| crystal | symmetry | functional | result |
|---|---|---|---|
| 4H-SiC | - | PBEsol | volume of the conventional unit cell (Z = 4) 82.80 Å³ |
| orthorhombic TiZr2Pt | Ama2 | r²SCAN+SOC | volume of the conventional unit cell 299.2 Å³; number of atoms in the cell 16 |
| tetragonal SnSe | I4/m | PBEsol | volume of the conventional unit cell 506.9 Å³; number of atoms in the cell 16 |
| orthorhombic Ti2CdN | Cmcm | PBEsol | volume of the conventional unit cell 220.2 Å³; number of atoms in the cell 16; volume per atom 13.76 Å³ |
| monoclinic Ba4Cr3SnO12 | C2/m | PBE+U | volume of the conventional unit cell 521.6 Å³; number of atoms in the cell 40; volume per atom 13.04 Å³ |
| Y2In3BN6 | Cm | PBE | volume of the conventional unit cell 358.7 Å³; number of atoms in the cell 24 |
| monoclinic Rb2Fe3ZnF12 | C2/m | PBE+U | volume of the conventional unit cell (36 atoms) 587.9 Å³ |
| hexagonal CaNi3B2 | P6/mmm | PBEsol | volume of the conventional unit cell 64.62 Å³; number of atoms in the cell 6 |